DFT results

At the PBEsol level, Rh5Al3 (Cmmm) shows a unit cell volume (Z = 2) of 214.5 Å³.
At the r2SCAN+D3(BJ) level, Ga3In3S3Te2Se (P31m) shows a unit cell volume of 329.2 Å³, a number of atoms in the cell of 12 and a volume per atom of 27.44 Å³.
According to r2SCAN, TiHf2Ge2 (P4/mbm) has a volume of the unit cell of 179.0 Å³ and a number of formula units Z of 2.
According to r2SCAN, HfSc3O4 (Cmmm) has a volume of the unit cell (Z = 2) of 177.9 Å³ and a volume per atom of 11.12 Å³.
According to PET-MAD-S 1.6 (machine-learned potential), Al2Ga2NP3 (Pm) has a volume of the unit cell of 143.2 Å³ and a number of formula units Z of 1.
At the PBEsol level, Pb2Ca2TeS3 (I4/mmm) shows a unit cell volume of 423.3 Å³ and a number of formula units Z of 2.
According to PBEsol+U, SrCoO6I (P312) has a unit-cell volume (Z = 1) of 121.3 Å³.
According to r2SCAN-L, SnAu2Ag3 (C2) has a volume of the conventional unit cell (12 atoms) of 225.2 Å³.
According to r2SCAN, AlBa (I4/mmm) has a unit-cell volume of 551.7 Å³ and a number of atoms in the cell of 16.
At the r2SCAN level, MgGa (I41/a) shows a unit cell volume of 607.0 Å³ and a number of formula units Z of 16.
At the PET-MAD-S 1.6 (machine-learned potential) level, Pt7Au2 (P-31m) shows a cell volume (Z = 1) of 142.7 Å³.
At the PBE level, TiZrPb2O6 (Pmm2) shows a volume of the unit cell of 143.4 Å³ and a number of atoms in the cell of 10.
According to r2SCAN, AuBa2N (R-3m) has a unit-cell volume (hexagonal axes) of 339.0 Å³ and a number of formula units Z of 3.
According to PBE, hexagonal MoP has a unit cell volume of 29.02 Å³, a number of atoms in the cell of 2 and a volume per atom of 14.51 Å³.
According to r2SCAN, ZnPdIrZr (I-4m2) has a volume of the unit cell of 126.7 Å³ and a number of formula units Z of 2.
At the PBEsol level, BaLiCl3 (Pm-3m) shows a conventional cell volume of 109.9 Å³ and a number of atoms in the cell of 5.
According to r2SCAN, TiPbP2O8 (C2/m) has a unit cell volume (Z = 2) of 314.8 Å³.
According to PBEsol, CrCaNaF6 (P6_322) has a unit cell volume (18 atoms) of 242.8 Å³.
According to PBE, Ni3PdGeSi3 (Pm) has a volume of the conventional unit cell of 106.9 Å³ and a number of atoms in the cell of 8.
According to MACE-MPA-0 (machine-learned potential), Pt2Co2SiGe (P-6m2) has a volume of the conventional unit cell of 80.70 Å³, a number of atoms in the cell of 6 and a volume per atom of 13.45 Å³.
According to PBEsol, Ni2VSi3 (P-4m2) has a cell volume of 78.88 Å³, a number of formula units Z of 1 and a volume per atom of 13.15 Å³.
At the OFR2 level, Ru2Ge (P-62m) shows a unit-cell volume (9 atoms) of 127.5 Å³.
At the r2SCAN level, VCuF6 (R-3) shows a cell volume (hexagonal axes) of 283.8 Å³ and a number of atoms in the cell of 24.
At the r2SCAN level, Ag2Pt2B (P4/mbm) shows a volume of the conventional unit cell (10 atoms) of 153.2 Å³ and a volume per atom of 15.32 Å³.
At the r2SCAN level, ZrSi2N4 (Pbca) shows a unit cell volume (Z = 8) of 627.2 Å³ and a volume per atom of 11.20 Å³.
At the r2SCAN level, Zn2Ge3 (C2/m) shows a cell volume (Z = 2) of 176.0 Å³.
At the r2SCAN+D4 level, AlS (R3m) shows a volume of the conventional unit cell (hexagonal axes, Z = 6) of 262.8 Å³.
According to r2SCAN+rVV10, Li3HS (P4/mbm) has a conventional cell volume (Z = 2) of 109.5 Å³.
At the r2SCAN level, ThLaB2N2 (C2/m) shows a conventional cell volume (24 atoms) of 331.2 Å³.
According to r2SCAN, half-Heusler SnPtTh has a unit cell volume (12 atoms) of 314.0 Å³ and a volume per atom of 26.17 Å³.
At the PBEsol level, Ga4PAs3 (Amm2) shows a cell volume V of 352.0 Å³, a number of atoms in the cell of 16 and a volume per atom of 22.00 Å³.
At the rev-vdW-DF2 level, Nb3WTe8 (Imm2) shows a cell volume V of 631.4 Å³ and a number of formula units Z of 2.